DFT results

| Compound | Space group | Method | Result |
|---|---|---|---|
| KGdZnS3 | Cmcm | r²SCAN+rVV10 | AFM ordering temperature (TN) 3.7 K; magnetic transition temperature (MFA) 9.2 K; TCW -9.1 K; bandwidth of spin-wave excitations 0.68 meV; speed of the fastest magnons 0.35 km s⁻¹ |
| Ga2AlCrS6 | C2/c | r2SCAN | AFM ordering temperature (TN) 20 K; magnetic transition temperature (MFA) 52 K; TCW 39 K; bandwidth of spin-wave excitations 19 meV; speed of the fastest magnons 1.2 km s⁻¹; smallest spin wave velocity 0.85 km s⁻¹ |
| CH7ClCuN2O6 | Pnma | r²SCAN+U+rVV10 | AFM ordering temperature (TN) 7.2 K; magnetic transition temperature (MFA) 16 K; TCW 6.1 K |
| RbYMnTe3 | Cmcm | r2SCAN | AFM ordering temperature (TN) 93 K; magnetic transition temperature (MFA) 194 K; TCW -240 K; bandwidth of spin-wave excitations 23 meV; speed of the fastest magnons 16 km s⁻¹ |
| ordered TiFeCoIn0.5Ga0.5 | P-4m2 | r2SCAN | AFM ordering temperature (TN) 709 K; magnetic transition temperature (MFA) 854 K; TCW -71 K; bandwidth of spin-wave excitations 635 meV; speed of the fastest magnons 100 km s⁻¹ |
| LiMnO(PO4) | P-1 | r²SCAN+U | AFM ordering temperature (TN) 61 K; magnetic transition temperature (MFA) 132 K; TCW -103 K; bandwidth of spin-wave excitations 25 meV; speed of the fastest magnons 10 km s⁻¹; smallest spin wave velocity 3.1 km s⁻¹ |
| AgPb(CO3)2 | C2/c | r2SCAN | AFM ordering temperature (TN) 69 K; magnetic transition temperature (MFA) 160 K; TCW -160 K; bandwidth of spin-wave excitations 97 meV; speed of the fastest magnons 70 km s⁻¹ |
| BiGaRuO6 | P42nm | r2SCAN | AFM ordering temperature (TN) 60 K; magnetic transition temperature (MFA) 84 K; TCW -40 K; bandwidth of spin-wave excitations 36 meV; speed of the fastest magnons 12 km s⁻¹; smallest spin wave velocity 5.6 km s⁻¹ |
| Li2Co(CO3)2 | P21/c | r²SCAN+U | AFM ordering temperature (TN) 7.8 K; magnetic transition temperature (MFA) 13 K; TCW -11 K; bandwidth of spin-wave excitations 2.3 meV; speed of the fastest magnons 1.2 km s⁻¹; smallest spin wave velocity 0.39 km s⁻¹ |
| NaBa3FeO6 | R-3c | r²SCAN+U | AFM ordering temperature (TN) 13 K; magnetic transition temperature (MFA) 17 K; TCW -2.9 K; bandwidth of spin-wave excitations 4.2 meV; speed of the fastest magnons 1.5 km s⁻¹; smallest spin wave velocity 1.1 km s⁻¹ |
| CaFe3F9 | P21/m | r²SCAN+U | AFM ordering temperature (TN) 84 K; magnetic transition temperature (MFA) 213 K; TCW -184 K; bandwidth of spin-wave excitations 30 meV; speed of the fastest magnons 6.0 km s⁻¹; smallest spin wave velocity 1.9 km s⁻¹ |
| CsMnHP3O10 | C2 | r²SCAN+U | AFM ordering temperature (TN) 17 K; magnetic transition temperature (MFA) 25 K; TCW 18 K; bandwidth of spin-wave excitations 6.2 meV; speed of the fastest magnons 0.80 km s⁻¹; smallest spin wave velocity 0.39 km s⁻¹ |